| Compound | Symmetry | Case | Functional | Remark | Result | lab value |
|---|---|---|---|---|---|---|
| Ra2NiBr6 | P2_1/c, No. 14 | - | r²SCAN+U+rVV10 | - | formation energy -1.88 eV/atom | - |
| beta-NaFeO2-type ZnGeN2 | - | Al substitutional on Zn (AlZn) | r²SCAN with HSE06 band edges | further charges may be stable | transition level above valence band (+1/0) 3.22 eV; transition level below conduction band (+1/0) 0.03 eV | - |
| CdSn2O2BrCl | Cm, No. 8 | - | HSE06 | - | calculated band gap 2.84 eV | - |
| Pa(SO4)2Cl | P-3m1, No. 164 | - | r2SCAN | - | mean Bader charge (Pa) 3.14 e; mean Bader charge (S) 4.13 e; mean Bader charge (Cl) -0.56 e; mean Bader charge (O) -1.35 e | - |
| Ca2ScPt2 | C2/c, No. 15 | - | r2SCAN | - | unscreened plasma energy of free electrons 3.02 eV; least unscreened plasma energy over polarisations 2.49 eV; lowest plasmon 11.01 eV; plasmonic quality −ε1/ε2 at 633 nm 0.55; sunlight absorbed by an opaque piece 43 %; daylight through a 10 nm film 43 % | - |
| BaIn2ZrF8 | P2/m | - | r²SCAN shifted to the HSE06 gap | - | onset of direct absorption at 1 per μm 3.82 eV; calculated onset above band gap 0.75 eV; onset of direct absorption at 10 per μm 4.01 eV; direct absorption at 589 nm 0.00 per μm; efficiency of an ideal solar cell 0.5 μm thick by direct absorption 0.5 % | - |
| TiNbIr2SiGe | P3m1 | 1 + 1 superlattice | HSE06 | doubtful: the cells may differ in a second way, such as a distortion that only some of them made, so their differences needn't come from the stated change | density of states within about 0.4 eV of the Fermi level 0.320 states/eV per atom | - |
| Sr2Ca2P2O | I4/mmm, No. 139 | - | r²SCAN+rVV10 | - | bulk modulus 63 GPa | - |
| AgInSnSe4 | Imma, No. 74 | at 300 K | r²SCAN+rVV10 | - | frequency below which heat is carried in 100 nm grains (50%) 33 cm-1; frequency below which heat is carried in 100 nm grains (90%) 110 cm-1 | - |
| ZrTiRu | P4/nmm, No. 129 | - | r2SCAN | - | nearest neighbours (Ti–Ru) 2.65 Å; nearest neighbours (Zr–Ru) 2.83 Å | - |
| Sr3CaO4 | Cmmm, No. 65 | - | WC | - | elastic Debye temperature 487.8 K | - |
| KPuH2Br8 | P-1, No. 2 | - | r²SCAN+rVV10 | - | hole mass (at 3° from b) 1.8 m_e; hole mass (at 13° from the normal to the bc plane) 11 m_e; hole mass (at 23° from [011]) 46 m_e | - |
| HfPdAuZn | F-43m, No. 216 | - | r2SCAN | - | colour CIELAB (L*) 70; colour CIELAB (a*) 21; colour CIELAB (b*) 8; colour CIELAB (C*) 23 | - |
| SiAs2Se5 | P6_3/mmc, No. 194 | - | r²SCAN+rVV10 | - | volume 24.2 Å³/atom | - |
| Ni3Sn | P63/mmc | at 2 GPa | r2SCAN | - | lattice constant a 5.231 Å; lattice constant c 4.197 Å; density 9.843 g/cm³; mean distance to the nearest neighbour 2.533 Å; shortest distance from Sn to its first shell of neighbours 2.616 Å; longest distance from Sn to its first shell of neighbours 2.623 Å | Ni3Sn (Mg3Cd type (D0_19), low-temperature form, P63/mmc) at ambient pressure: a = 5.286, c = 4.242 Å |
| amorphous Si4O5N2 | - | C on O's site | HSE06 | this method missed its lab check in oxides; a learned potential made the glass; HSE06 spreads holes too much in silica; only 3 of 6 sites gave a value | standard deviation over sites of the vertical level above valence band (charge 0 to +1) 0.25 eV | - |
| Ca2BrClF2 | P4mm, No. 99 | - | r²SCAN+rVV10 | - | vibrational free energy (50 K) 38 meV/atom; vibrational free energy (100 K) 35 meV/atom; vibrational free energy (200 K) 20 meV/atom; vibrational free energy (298 K) -5 meV/atom; vibrational free energy (600 K) -125 meV/atom; vibrational free energy (1000 K) -342 meV/atom | - |
| Ba4SeTe3 | Pmmm, No. 47 | - | MACE-MPA-0 (machine-learned potential) | - | lowest optical phonon at the zone centre (negative if imaginary) 41.01 cm⁻¹ | - |
| wurtzite BeO | - | +2% uniaxial strain along [11-20] | MACE-MPA-0 (machine-learned potential) | - | energy relative to the unstrained cell 2.797 meV/atom; uniaxial stress, positive in tension 6.232 GPa | - |
| Ca2NiSbO6 | P2_1/m, No. 11 | - | r²SCAN+U | - | formation energy -2.21 eV/atom | - |
| KNaZnP2O7 | P2_1/c, No. 14 | - | r2SCAN | - | mean Bader basin volume (K) 21.5 Å³; mean Bader basin volume (Na) 8.3 Å³; mean Bader basin volume (Zn) 10.8 Å³; mean Bader basin volume (P) 2.9 Å³; mean Bader basin volume (O) 17.5 Å³ | - |
| ZnMn2Te4 | Fd-3m, No. 227 | (1 0 0) surface plane, terminated by Zn over 2 Te and, on the other side, terminated by 2 Te over 2 Mn | r²SCAN+rVV10 | - | mean surface energy 0.49 J/m²; mean tensile surface stress averaged over directions 1.1 N/m | - |
| SnHfSi2O7 | C2, No. 5 | - | PBEsol | - | elastic Debye temperature 477.7 K | - |
| MoSi2-type Cr2Al | - | -1.6% biaxial strain in the (110) plane | MACE-MPA-0 (machine-learned potential) | - | lowest optical phonon at the zone centre (negative if imaginary) 175.7 cm⁻¹ | - |